Calculated properties

Q: What does r2SCAN meta-GGA give for Li$_{2}$Mg$_{2}$HgCd$_{5}$ in P4mm?
A: The average volume per atom is 19.7 Å^3/atom.

Task: estimate the r2SCAN meta-GGA result for LaCuOS in P4/nmm.
Answer: high-frequency dielectric constant 6.67, lowest optic-mode frequency ω$_{opt}$,min 63 1/cm and highest zone-centre vibrational frequency including the LO shift 561 1/cm

Q: What does rev-vdW-DF2 give for Ge$_{2}$STe in R3m (+1.5% (0001) biaxial strain)?
A: The lattice constant a is 4.072 Å, the cell parameter along the c axis is 20.16 Å, the ρ$_{calc}$ is 5.248 g cm⁻³, the mean nearest-neighbour distance is 2.731 Å, the minimum first-shell distance around S is 2.629 Å and the longest S bond length in the first coordination shell is 2.629 Å.

Q: What does DFT-LDA give for half-Heusler LiCdN in F-43m?
A: The average volume per atom is 12.1 Å^3/atom.

Q: What does PET-OMat-S (machine-learned potential) give for purple gold (AuAl$_{2}$)?
A: The lowest optical phonon frequency at Γ (imaginary shown as negative) is 203.1 1/cm.

In experiments on Pd (Fm-3m), the bulk modulus is 193.1 GPa (fcc, 298 K, derived from single-crystal elastic constants).
Task: estimate the DFT (PBEsol) result for Pd in Fm-3m.
Answer: bulk modulus 204 GPa

Q: What does an optimally tuned hybrid with spin-orbit coupling give for MgHfF$_{6}$ in Fm-3m?
A: The theoretical band gap E$_{g}$ is 13.31 eV.

Task: estimate the DFT (PBE) result for Cs$_{2}$AuNbSe$_{4}$ in Fddd.
Answer: ρ$_{calc}$ 4.90 g cm⁻³, energy relative to the most stable decomposition products -24 meV atom⁻¹ and cohesion energy 3.70 eV per atom

Task: estimate the DFT (PBEsol) result for ZnGeO3 in R-3c (remark: doubtful).
Answer: enthalpy of formation -1.44 eV per atom

Q: What does r2SCAN+D3(BJ) give for a sheet of InGaSeTe in R3m (1 layer)?
A: The cleaving energy is 0.26 J/m².

Q: What does r2SCAN+rVV10 give for RbCu3S2 in C2/m?
A: The average volume per atom is 18.2 Å^3/atom.

Task: estimate the PET-OMAD-S (machine-learned potential) result for KBi2 in Fd-3m (remark: without LO-TO splitting).
Answer: maximum zone-center phonon frequency (no LO-TO splitting) 100 1/cm

Task: estimate the r2SCAN meta-GGA result for NiAs-type SnCu in P6$_{3}$/mmc (under 4 GPa pressure).
Answer: lowest optical phonon frequency at Γ (imaginary shown as negative) 120.3 1/cm

Q: What does PBE+D3(BJ) give for a 2D form of Ta$_{2}$SiS$_{2}$ (bilayer, 0° twist, S atop Si)?
A: The electronic density of states near the Fermi level (within about 0.2 eV) is 0.343 states/eV per atom and the bilayer E$_{bind}$ per unit area is 0.560 J/m².

Q: What does HSE06 hybrid DFT give for Ruddlesden-Popper Sr$_{2}$HfO$_{4}$?
A: The theoretical smallest direct gap is 5.44 eV.

Task: estimate the r2SCAN+rVV10 result for Hg$_{2}$SnSe$_{4}$ in I-4.
Answer: mode-averaged longitudinal polar-optical phonon energy 15 meV and static dielectric constant ε$_{0}$ in the Fröhlich polaron model 17.2